Computed values

GGA-PBEsol gives HfTiGe2O8 in Imm2, #44 a unit cell volume of 251.1 Å³ and a number of formula units Z of 2.